r2SCAN meta-GGA predicts that orthorhombic BaPd2Ge2 (Cmcm) has a 5p orbital population per Ba atom (occupied states) of 6.0, a barycentre of the filled part of the Ba 5p band referenced to the Fermi energy of -13.89 eV, a 4d orbital population per Pd atom (occupied states) of 9.3, a barycentre of the filled part of the Pd 4d band referenced to the Fermi energy of -3.52 eV, a 4s orbital population per Ge atom (occupied states) of 1.6 and a barycentre of the filled part of the Ge 4s band referenced to the Fermi energy of -8.51 eV. r2SCAN meta-GGA predicts that the (01-1) surface of triclinic Ga3Ir(NO2)4(NO3)16 (P1) has a specific surface energy of 0.04 J/m^2. r²SCAN+rVV10 with HSE06 band edges gives Se_i in rhombohedral bismuth(III) selenide (R-3m) a ZPL of the conduction-band-to-defect transition (initial charge state +2) of 0.42 eV, a lattice relaxation energy for electron capture by the +2 charge state of 0.54 eV, a mean phonon energy of the q → q − 1 electron-capture transition with q = +2 of 15 meV, a Huang–Rhys factor (lower bound) for electron capture in the +2 charge state of 34.6 and a classical ΔEb for nonradiative electron capture at charge +2 of 0.01 eV. MACE-MPA-0 (machine-learned potential) gives orthorhombic ordered NbAs0.125P0.875 (Cmm2) (+0.8% biaxial strain in the (010) plane) a lowest ω_opt(Γ) (< 0 if imaginary) of 80.94 cm⁻¹. HSE06 hybrid DFT predicts that holes in DySI (Pmmn) has a Seebeck coefficient at 900 K and a carrier concentration of 1e+18 cm⁻³ of 729 uV/K, a Seebeck coefficient at 900 K and a carrier concentration of 1e+19 cm⁻³ of 531 uV/K, a Seebeck coefficient at 900 K and a carrier concentration of 1e+20 cm⁻³ of 335 uV/K and a Seebeck coefficient at 900 K and a carrier concentration of 1e+21 cm⁻³ of 155 uV/K. r2SCAN meta-GGA predicts that Sr2Ga2O5 (Pbca) has a √⟨u²⟩ per Cartesian component for Sr at 0 K of 0.041 Å, a √⟨u²⟩ per Cartesian component for Ga at 0 K of 0.038 Å and a √⟨u²⟩ per Cartesian component for O at 0 K of 0.059 Å. r2SCAN meta-GGA gives tetragonal ThCuAs2 (P4/nmm) a first-step magnesium uptake by weight of starting material of 2.7 %. r2SCAN meta-GGA predicts that YAg2GaS4 (I-4) (remark: without LO-TO splitting) has a highest Γ-point phonon frequency of 347 cm⁻¹. r²SCAN+rVV10 gives orthorhombic Rb2AgCdBr5 (Cmc21) a theoretical electronic band gap of 2.30 eV. r2SCAN meta-GGA predicts that orthorhombic diphosphorus pentoxide (Fdd2) has a second-order elastic constant C11 of 115 GPa, a second-order elastic constant C12 of 41.4 GPa, a second-order elastic constant C13 of 35.5 GPa, a second-order elastic constant C22 of 159 GPa, a second-order elastic constant C23 of 11.4 GPa and a second-order elastic constant C33 of 35.4 GPa. HSE06 hybrid DFT predicts that cubic cadmium indium sulfide (temperature: 300) has a κL along the highest-κL direction (BTE, HSE06, 300 K) of 5.80 W/m-K, an isotropic average of κl at room temperature in the absence of isotopic disorder (HSE06 Boltzmann transport calculation) of 5.82 W/m-K, a 4ph share of the total scattering rate of heat-carrying phonons at room temperature (HSE06 phonon BTE) of 9.7 %, a thermal-conductivity-weighted median phonon mean free path at room temperature from HSE06 BTE calculations of 161.5 nm, a lattice thermal conductivity along the a axis at room temperature from the Boltzmann transport equation with HSE06 of 5.80 W/m-K and a κL along b at room temperature (BTE, HSE06) of 5.80 W/m-K. r2SCAN meta-GGA gives Hf(P2S6)2 (I41/a) a 5d orbital population per Hf atom (occupied states) of 2.5, a 3p orbital population per P atom (occupied states) of 2.8, a 3p orbital population per S atom (occupied states) of 4.4 and a barycentre of the filled part of the S 3p band referenced to the valence band edge Ev of -2.57 eV. r2SCAN meta-GGA predicts that monoclinic MoNi (P21/m) has an ε″ (interband, 0.5 eV) of 73, an ε″ (interband, 0.75 eV) of 64, an ε″ (interband, 1 eV) of 46, an ε″ (interband, 1.25 eV) of 38, an ε″ (interband, 1.5 eV) of 36 and an ε″ (interband, 2 eV) of 34. r2SCAN meta-GGA gives CaCuScTe2Se (Cmcm) an effective longitudinal optical phonon frequency of 27 meV. LAK predicts that cubic CrRuFeAl (F-43m) has an average DOS within approximately ±0.2 eV of the Fermi level of 0.843 states/eV per atom, a Fermi-surface average of vF of 2.523 10⁵ m/s, a DOS spin polarization near EF of -20.79 % and a largest single-site spin moment (m_max) of 2.818 μB. r2SCAN meta-GGA predicts that MgTeO4 (Pnc2) has a second-order elastic constant C11 of 265 GPa, a second-order elastic constant C12 of 82.3 GPa, a second-order elastic constant C13 of 60.5 GPa, a second-order elastic constant C22 of 238 GPa, a second-order elastic constant C23 of 130 GPa and a second-order elastic constant C33 of 295 GPa. r²SCAN+rVV10 predicts that Ni(001) on MoN(0001) (δ-MoN structure) has a W_sep of 3.91 J/m^2, an effective work of adhesion min(W_sep, 2γ_metal) of 3.91 J/m^2, a Young contact angle θY of 70 ° and a film–substrate separation of 1.17 Å. r2SCAN meta-GGA predicts that Mn2Fe (Cmcm) has an ε″ (interband, 0.5 eV) of 64, an ε″ (interband, 0.75 eV) of 49, an ε″ (interband, 1 eV) of 42, an ε″ (interband, 1.25 eV) of 32, an ε″ (interband, 1.5 eV) of 27 and an ε″ (interband, 2 eV) of 20. r2SCAN meta-GGA gives tetragonal RbAg2AsO4 (I-42m) an E_hull of 0.0 meV per atom, an energy of cohesion of 3.73 eV per atom and a mass per unit volume of 5.74 g/cm3. r²SCAN with spin–orbit coupling gives monoclinic Rb2TcI4Cl2 (C2/m) an orbital moment of Cl with magnetisation in the [1 0 0.82] direction of 0.001 μB. r²SCAN+rVV10 predicts that monoclinic C13H15Cl4NO4 (P21) has a nearest-neighbour H–N distance of 1.04 Å, a nearest-neighbour C–H distance of 1.08 Å, a nearest-neighbour C–O distance of 1.21 Å, a smallest carbon–carbon separation d_min of 1.39 Å, a nearest-neighbour C–N distance of 1.51 Å and a nearest-neighbour C–Cl distance of 1.71 Å. PBEsol0 gives GaAl3AsSb3 (R3m) (+1.5% uniaxial strain along [1-100]) a theoretical minimum direct band gap of 1.369 eV. r²SCAN+rVV10 gives Ni2In3(10-10) (P-3m1)/rubidium telluride (111) (Fm-3m) (remark: this method failed a lab check: work of separation) a W_sep of 0.50 J/m^2. r2SCAN meta-GGA predicts that tetragonal Fe2Sb (I4/mmm) has a partial DOS of Fe 3d states at EF per eV and Fe atom of 0.45, a partial DOS of Sb 5s states at EF per eV and Sb atom of 0.028 and a partial DOS of Sb 5p states at EF per eV and Sb atom of 0.27. r²SCAN+rVV10 with HSE06 band edges gives the neodymium monotelluride (100) (Fm-3m)/lanthanum oxysulfide (01-11) (P-3m1) contact (remark: this method failed a lab check: a barrier's change between two metals on one substrate; 4f levels left out) an n-type Schottky barrier of 0.74 eV and a p-type Schottky barrier of 3.34 eV. r2SCAN meta-GGA predicts that Ge(SeO3)2 (P21/c) has a V/N of 14.2 Å³ per atom. DFT (PBEsol) predicts that Y2ScNi9 (R-3m) has an average DOS within approximately ±0.4 eV of the Fermi level of 1.005 states/eV per atom, a DOS spin polarization near EF of -4.73 % and a largest single-site spin moment (m_max) of 0.073 μB. r2SCAN meta-GGA gives CaZn2Si2O7·H2O (Aea2) a silicon electric field gradient (Vzz) of 2.50 ×10²¹ V/m² and a Si quadrupolar asymmetry parameter ηQ of 0.17. r²SCAN+rVV10 predicts that CsRbNa2I4 (P2/m) has an average atomic basin volume of cesium from Bader analysis of 39.9 Å³, an average atomic basin volume of rubidium from Bader analysis of 30.8 Å³, an average atomic basin volume of sodium from Bader analysis of 10.8 Å³ and an average atomic basin volume of iodine from Bader analysis of 59.7 Å³. r²SCAN+rVV10 gives tetragonal Ag2MgSiTe4 (I-4) a heat of formation of -0.31 eV per atom. DFT (PBEsol) predicts that Ti4C2SbAs (P-6m2) (on the lattice of Sc4C2SbAs) has an average DOS within approximately ±0.2 eV of the Fermi level of 0.608 states/eV per atom. r²SCAN+rVV10 gives monoclinic LiCdInBr4 (P21/m) a V/N of 28.9 Å³ per atom.